r2SCAN run on CaTh(BO3)2 (R-3) finished: bulk modulus = 111 GPa
r2SCAN run on Zr3Rh2Ga4 (P-6, no. 174) finished: plasma frequency = 2.78 eV, rms Fermi velocity = 3.57 ×10⁵ m/s, resistivity times mean free path = 24.3 ×10⁻¹⁶ Ω m², lowest plasma frequency = 1.96 eV, highest plasma frequency = 3.94 eV, resistivity times mean free path along best axis = 13.6 ×10⁻¹⁶ Ω m²
r2SCAN run on Gd2W3O12 (Pbcn, no. 60) finished: mean on site force constant (Gd) = 212 N/m, mean on site force constant (W) = 1095 N/m, mean on site force constant (O) = 276 N/m
r2SCAN run on Cu2ZnSiSe2S2 (Fmm2, no. 42) finished: highest phonon frequency = 483 cm-1, highest longitudinal phonon frequency at gamma = 483 cm-1, mean phonon frequency = 204 cm-1, Debye temperature of the mean phonon frequency = 392 K, widest phonon gap = 75 cm-1, zero point energy = 38.0 meV/atom
PBEsol run on GaAsSiO (P4/nmm, no. 129), in the unit cell of CrAsSiO (remark: doubtful) finished: density of states within about 0.2 eV of the Fermi level = 0.350 states/eV per atom
r2SCAN run on VFeIrZn (F-43m, no. 216) finished: mean Bader charge (V) = 1.14 e, mean Bader charge (Fe) = 0.13 e, mean Bader charge (Ir) = -1.50 e, mean Bader charge (Zn) = 0.23 e
HSE06+SOC run on triclinic ZnMoO4, electrons in the conduction band finished: Seebeck coefficient at 900 K (doping 1e+18 per cm³) = -759 μV/K, Seebeck coefficient at 900 K (doping 1e+19 per cm³) = -561 μV/K, Seebeck coefficient at 900 K (doping 1e+20 per cm³) = -362 μV/K, Seebeck coefficient at 900 K (doping 1e+21 per cm³) = -163 μV/K
r2SCAN run on Sc5Ga3N8 (Pmmm) finished: hole mass (harmonic mean over directions) = 0.358 m_e
r2SCAN run on BaNiIn4 (Cmcm, no. 63) finished: elastic constant (C44) = 30.7 GPa, elastic constant (C55) = 41.5 GPa, elastic constant (C66) = 34.8 GPa
SevenNet-0 (machine-learned potential) run on MoNbNi (Ima2, no. 46) finished: lowest optical phonon at the zone centre (negative if imaginary) = 85.94 cm⁻¹
r2SCAN run on NiBi (Cmcm, no. 63), single aluminum impurity atom (remark: it replaces Bi) finished: heat of solution at saturation = 1.29 eV, change of volume = -8.9 Å³ per solute atom
r2SCAN run on Mg4Rh7P6 (Im-3m, no. 229) finished: colour CIELAB (L*) = 79, colour CIELAB (a*) = 5, colour CIELAB (b*) = 3, colour CIELAB (C*) = 5
PET-OMAD-S (machine-learned potential) run on Ta2PdRh3Al2 (I4mm, no. 107) finished: bulk modulus = 207 GPa
r2SCAN+rVV10 run on NaPbLaTe3 (Imm2, no. 44) finished: calculated band gap = 1.88 eV
r2SCAN run on Ca2Pt2Sn (C2/c, no. 15) finished: elastic constant (C11) = 144 GPa, elastic constant (C12) = 57.3 GPa, elastic constant (C13) = 64.2 GPa, elastic constant (C22) = 110 GPa, elastic constant (C23) = 57.3 GPa, elastic constant (C33) = 123 GPa
r2SCAN run on BaZn2(BO3)2 (P-1, no. 2) finished: energy above hull = 38 meV/atom, cohesive energy = 5.53 eV/atom, density = 4.34 g/cm³